Computed values

Q: What does HSE12s give for MnSiAl2 in I4/mmm, No. 139 (remark: doubtful)?
A: The unit cell volume is 124.4 Å³, the number of atoms in the cell is 8 and the volume per atom is 15.55 Å³.

Task: estimate the PET-OMat-S (machine-learned potential) result for Pd5Zn6 in C2/m, No. 12.
Answer: unit cell volume (Z = 2) 335.9 Å³

Q: What does MACE-MPA-0+D3(BJ) (machine-learned potential) give for C5FeO5 in C2/c, No. 15?
A: The unit cell volume (44 atoms) is 717.7 Å³ and the volume per atom is 16.31 Å³.

Q: What does PET-OMat-S (machine-learned potential) give for Ga6N5P in P3m1, No. 156?
A: The unit cell volume is 156.1 Å³ and the number of atoms in the cell is 12.

Task: estimate the PET-OMat-S (machine-learned potential) result for beta-sodium disulfide.
Answer: unit cell volume 180.8 Å³ and number of atoms in the cell 8

Task: estimate the WC result for CsLi3S2 in P-3m1, No. 164.
Answer: unit cell volume (6 atoms) 187.7 Å³

Task: estimate the DFT-PBEsol result for NaPb3 in Pm-3m.
Answer: unit cell volume (Z = 1) 113.5 Å³

Task: estimate the DFT-PBEsol result for YBiS in P4/nmm, No. 129.
Answer: unit cell volume 148.2 Å³, number of atoms in the cell 6 and volume per atom 24.70 Å³